CoGdSi$_3$ (I4mm) was studied in DFT (r2SCAN), where its ρ$_{calc}$ equals 6.39 g/cm^3, its E$_{compound}$ − E$_{competing}$ phases equals -15 meV/atom, its cohesive energy per atom equals 5.16 eV/atom and its N(E$_F$) equals 0.30 per eV per atom.
Within DFT (r2SCAN), BeWB (P$\bar{6}$m2) is found to have a ρ$_{calc}$ of 12.21 g/cm^3, an E$_{compound}$ − E$_{competing}$ phases of 61 meV/atom, a cohesive energy per atom of 6.26 eV/atom and a N(E$_F$) of 0.25 per eV per atom.
NiBa$_2$TeO$_6$ (Fm$\bar{3}$m) was studied in DFT (r2SCAN), where its ρ$_{calc}$ equals 6.94 g/cm^3, its E$_{compound}$ − E$_{competing}$ phases equals 12 meV/atom and its cohesive energy per atom equals 4.91 eV/atom.
ReCrO$_5$ (P4/n) was studied in DFT (r2SCAN), where its ρ$_{calc}$ equals 6.11 g/cm^3, its E$_{compound}$ − E$_{competing}$ phases equals 190 meV/atom, its cohesive energy per atom equals 5.37 eV/atom and its N(E$_F$) equals 0.10 per eV per atom.
Within DFT (r2SCAN), AlBaNaF$_6$ (F$\bar{4}$3m) is found to have a ρ$_{calc}$ of 3.84 g/cm^3, an E$_{compound}$ − E$_{competing}$ phases of 34 meV/atom and a cohesive energy per atom of 5.14 eV/atom.
enargite-type copper thiophosphate was studied in r²SCAN+rVV10, where its ρ$_{calc}$ equals 4.29 g/cm^3, its E$_{compound}$ − E$_{competing}$ phases equals -70 meV/atom and its cohesive energy per atom equals 3.91 eV/atom.
Within DFT-PBE, ScLaSiO$_5$ (C2/c) is found to have a ρ$_{calc}$ of 4.58 g/cm^3, an E$_{compound}$ − E$_{competing}$ phases of 29 meV/atom and a cohesive energy per atom of 6.85 eV/atom.
eitelite Na$_2$MgC$_2$O$_6$ was studied in DFT (r2SCAN), where its ρ$_{calc}$ equals 2.77 g/cm^3, its E$_{compound}$ − E$_{competing}$ phases equals -9 meV/atom and its cohesive energy per atom equals 5.32 eV/atom. In experiments on Na2MgC2O6 (R-3), the density is 2.729 g/cm³ (288 K).
Within DFT (r2SCAN), PtIr$_2$Mg$_5$ (P4/mmm) is found to have a ρ$_{calc}$ of 8.93 g/cm^3, an E$_{compound}$ − E$_{competing}$ phases of 53 meV/atom, a cohesive energy per atom of 4.01 eV/atom and a N(E$_F$) of 0.34 per eV per atom.
Within DFT (r2SCAN), Yb2InGe2 (P4/mbm) is found to have a ρ$_{calc}$ of 8.89 g/cm^3, an E$_{compound}$ − E$_{competing}$ phases of -31 meV/atom, a cohesive energy per atom of 3.56 eV/atom and a N(E$_F$) of 0.88 per eV per atom.
Within r²SCAN+rVV10, Cu$_2$SrO$_2$ (I4$_1$/amd) is found to have a ρ$_{calc}$ of 5.71 g/cm^3, an E$_{compound}$ − E$_{competing}$ phases of 41 meV/atom and a cohesive energy per atom of 4.73 eV/atom. Experimentally, Cu2SrO2 (I41/amd) has a density of 5.54 g/cm³ (single crystal, X-ray density, X-ray diffraction).
Li4MnZr2I12 (P-31m) was studied in r²SCAN+rVV10, where its ρ$_{calc}$ equals 4.86 g/cm^3, its E$_{compound}$ − E$_{competing}$ phases equals 84 meV/atom and its cohesive energy per atom equals 3.16 eV/atom.